Computed values

Crystal & Symmetry & Functional & Result \\
\hline
Al$_6$Gd$_2$PtSi$_4$ & R$\bar{3}$m, #166 & PBE+U & unit-cell volume (hexagonal axes) 773.0 Å³; number of formula units Z 3; volume per atom 19.82 Å³ \\
Cd2SnGeO6 & R3 & DFT-PBE & unit-cell volume (hexagonal axes) 353.1 Å³; number of formula units Z 3; volume per atom 11.77 Å³ \\
Cs$_2$Se$_3$Si & C2/m, #12 & r2SCAN+rVV10 & unit-cell volume (24 atoms) 868.1 Å³ \\
Au$_3$Ca$_8$Rh$_2$ & Cmmm, #65 & DFT-r2SCAN & unit-cell volume (Z = 2) 694.7 Å³ \\
Fe2Al & P-3m1 & MACE-MPA-0 (machine-learned potential) & unit-cell volume 37.25 Å³; number of formula units Z 1 \\
As$_3$Br$_3$Mn$_2$P$_2$ & P31m, #157 & rev-vdW-DF2 & unit-cell volume (10 atoms) 225.2 Å³ \\
CN$_2$Zr$_3$ & P$\bar{3}$m1, #164 & MACE-MPA-0 (machine-learned potential) & unit-cell volume (Z = 2) 149.9 Å³ \\
AlCrO$_6$V$_2$ & R3, #146 & DFT-HSE06 & unit-cell volume (hexagonal axes, 30 atoms) 287.7 Å³ \\
As$_4$Pb$_2$SiSn & I$\bar{4}$, #82 & PET-OMAD-S (machine-learned potential) & unit-cell volume 437.2 Å³; number of formula units Z 2 \\
GdGePt$_2$Si & P4/nmm, #129 & PBE+U & unit-cell volume (Z = 2) 183.8 Å³ \\
rock-salt BrK & - & DFT-PBE & unit-cell volume (Z = 4) 301.4 Å³ \\
Zr5Cd2B8Bi & P3m1 & DFT-r2SCAN & unit-cell volume 221.3 Å³; number of formula units Z 1; volume per atom 13.83 Å³ \\
LiNi$_2$ & Imma, #74 & r2SCAN+rVV10 & unit-cell volume (12 atoms) 126.0 Å³ \\
YTaAl & P4/nmm & DFT-PBEsol & unit-cell volume 131.7 Å³; number of formula units Z 2; volume per atom 21.96 Å³ \\
TaW2Ge6 & C222 & DFT-r2SCAN & unit-cell volume 276.9 Å³; number of atoms in the cell 18; volume per atom 15.38 Å³ \\
O$_3$SbZn & R3, #146 & r2SCAN+rVV10 & unit-cell volume (hexagonal axes, 30 atoms) 351.6 Å³ \\
cubic antiperovskite OPbSr$_3$ & - & r2SCAN+rVV10 & unit-cell volume 135.8 Å³; number of formula units Z 1 \\
Pt3Cu2Ge & Cmmm & DFT-HSE06 & unit-cell volume 167.2 Å³; number of atoms in the cell 12 \\
SrNi2As2 & I4/mmm & DFT-r2SCAN & unit-cell volume (10 atoms) 182.5 Å³ \\
TlCaBr3 & Cmcm & DFT-r2SCAN & unit-cell volume 655.2 Å³; number of formula units Z 4 \\
NbPd$_2$Ti & P4/mmm, #123 & AM05 & unit-cell volume (Z = 1) 61.23 Å³; volume per atom 15.31 Å³ \\
D022 Ni$_3$V & - & r2SCAN+D3 & unit-cell volume (8 atoms) 85.44 Å³ \\
cubic Li$_3$Sb & - & rev-vdW-DF2 & unit-cell volume (16 atoms) 282.9 Å³ \\
Cs2PtH2 & I4/mmm & DFT-r2SCAN & unit-cell volume 263.8 Å³; number of atoms in the cell 10 \\